{"formula": "InTi5Se8", "sg": "No. 12", "xc": "r²SCAN", "formation energy per atom [eV per atom]": -1.25}
{"formula": "CsYBe2Br8", "sg": "R-3", "xc": "HSE", "theoretical minimum direct band gap [eV]": 4.45, "theoretical energy gap including spin-orbit interaction [eV]": 4.28, "theoretical minimum vertical band gap in the presence of SOC [eV]": 4.42}